First-principles data

[PET-MAD-S 1.6 (machine-learned potential)] Sn2GeSi2 (space group R-3m, no. 166), -1.6% biaxial strain in the (0001) plane: E_strain = 5.207 meV atom⁻¹, average in-plane stress (tensile positive) = -1.994 GPa
[HSE06 + spin-orbit coupling] cubic CsSnCl3 (space group Pm-3m), electrons: peak τ-scaled power factor σS²/τ at 300 K under the constraint abs(S) ≥ 100 μV K⁻¹ = 1.5 ×10¹⁰ W/(m K² s), peak τ-scaled power factor σS²/τ at 600 K under the constraint abs(S) ≥ 100 μV K⁻¹ = 7.3 ×10¹⁰ W/(m K² s)
[HSE06 hybrid DFT] K6SrCl8 (space group Fm-3m, no. 225): calculated smallest valence-to-conduction band separation at the same k-point = 6.69 eV, calculated band gap with SOC = 6.65 eV
[SCAN] CaIrAl4Si2 (space group P4/mmm, no. 123), +3.6% shear strain between [100] and [001]: DOS within ~0.2 eV of EF = 0.179 states/eV per atom
[r2SCAN meta-GGA] SrGaSn(10-14) (space group P63/mmc, no. 194), Ga-terminated, with Sn beneath: out-of-plane displacement of outer gallium atoms (positive away from the slab centre) = -0.57 Å
[r2SCAN meta-GGA] AgAuHF6 (space group P1): unsigned on-site spin magnetic moment (Ag, w/ SOC) = 0.54 μ_B
[HSE06 hybrid DFT] ZnSn2O2(PO4)2 (space group Fdd2, no. 43): calculated smallest valence-to-conduction band separation at the same k-point = 4.72 eV, calculated band gap with SOC = 4.71 eV, calculated lowest direct bandgap including spin-orbit interaction = 4.72 eV
[r2SCAN meta-GGA] Mg2AlNbO6 (space group Fm-3m, no. 225): formation energy per atom = -2.7 eV per atom
[r2SCAN meta-GGA] Mg3ScN3 (space group P1, no. 1): average volume per atom = 12 Å3/atom
[r²SCAN+U] MgVP2O7 (space group P-1, no. 2): electron m* at 6° relative to [10−1] = 0.48 m₀, electron m* at 14° relative to [111] = 0.71 m₀, effective electron mass at 22° to the b* axis = 0.81 m₀
[r2SCAN meta-GGA] BaCu9Sn4 (space group I4/mcm, no. 140): average atomic basin volume of barium from Bader analysis = 25.0 Å³, average atomic basin volume of copper from Bader analysis = 14.1 Å³, average atomic basin volume of tin from Bader analysis = 20.9 Å³
[r2SCAN meta-GGA] Y3ZrAl8 (space group R3m, no. 160): yttrium 4d density of states at the Fermi energy per eV per yttrium atom = 0.63, zirconium 4d density of states at the Fermi energy per eV per zirconium atom = 0.90, aluminum 3p density of states at the Fermi energy per eV per aluminum atom = 0.14
[r²SCAN+rVV10] AuSb4 (space group P21/c, no. 14): DOS(EF) (with SOC) = 0.36 per eV per atom
[r²SCAN shifted to the HSE06 gap] LaZn3As3 (space group Ama2, no. 40): real part of the refractive index for E ∥ a at 589 nm = 4.76, b-axis refractive index at 589 nm = 4.34, refractive index at 589 nm for light polarized along c = 4.55
[SOGGA] Zr4Zn2In5 (space group P2/m) (remark: doubtful: it includes the strain energy of another functional's geometry): formation energy per atom = -0.4 eV per atom
[r²SCAN+rVV10] BiGeTe3 (space group C2/m, no. 12): average phonon frequency of the Bi atoms = 67 cm^-1, average phonon frequency of the Ge atoms = 99 cm^-1, average phonon frequency of the Te atoms = 89 cm^-1